Calculated properties

Within r2SCAN, tetragonal BaVNiP<sub>2</sub> (No. 119) is found to have a magnetic moment per formula unit of 1.05 μB.
orthorhombic Mn<sub>5</sub>Co<sub>6</sub>Ga (No. 65) was studied in HSEsol (remark: doubtful: the cell isn't fully relaxed), where its magnetic moment per formula unit equals 28.76 μB.